DFT-HSE06 run on C18H12N4O4 (space group P-1) finished: calculated least direct gap = 4.07 eV, calculated band gap with spin-orbit coupling = 4.04 eV